First-principles data

X1-Gd2SiO5 / PBEsol, at the ground state's structure / estimated energy of the trivalent cerium 5d state below the bottom of the conduction band: 0.67 eV